[r2SCAN] tetragonal barium gadolinium oxide Ba₂GdO₄ (I4/mmm, No. 139): local magnetic moment on Gd = 6.64 μB
[r2SCAN] tetragonal lanthanum manganese gold germanide La₂MnAu₃Ge₄ (P-4m2, No. 115): local magnetic moment on La = 0.04 μB, local magnetic moment on Mn = 3.97 μB
[r2SCAN+rVV10] monoclinic cesium silver manganese telluride CsAgMnTe₃ (P2₁/m, No. 11): local magnetic moment on Mn = 3.79 μB
[r2SCAN+U] KLi2CeBr6 (R3): local magnetic moment on Ce = 1.01 μB
[r2SCAN+rVV10] PaI5Br (Imm2): local magnetic moment on Pa = 0.11 μB
[r2SCAN+U+rVV10] monoclinic copper gallium chloride CuGa₂Cl₈ (P2₁/c, No. 14): local magnetic moment on Cu = 0.60 μB
[r2SCAN] rhombohedral Mg-Ir-Sn compound Mg₂Ir₃Sn (R-3m, No. 166): local magnetic moment on Ir = 0.25 μB
[r2SCAN] T-Mg₃Mn₂Al₁₈: local magnetic moment on Mn = 2.29 μB
[r2SCAN] orthorhombic Ca-La-Pt compound Ca₂LaPt (Cmcm, No. 63): local magnetic moment on La = 0.08 μB
[r2SCAN] cubic barium zinc platinum oxide Ba₂ZnPtO₆ (Fm-3m, No. 225): local magnetic moment on Pt = 0.57 μB, local magnetic moment on O = 0.19 μB
[r2SCAN] tetragonal Mo-Pt-Cu compound MoPt₁₂Cu₃ (P4/mmm, No. 123): local magnetic moment on Mo = 0.28 μB
[r2SCAN] monoclinic chromium uranium selenide CrU₂Se₆ (P2₁/c, No. 14): local magnetic moment on Cr = 2.76 μB, local magnetic moment on U = 1.85 μB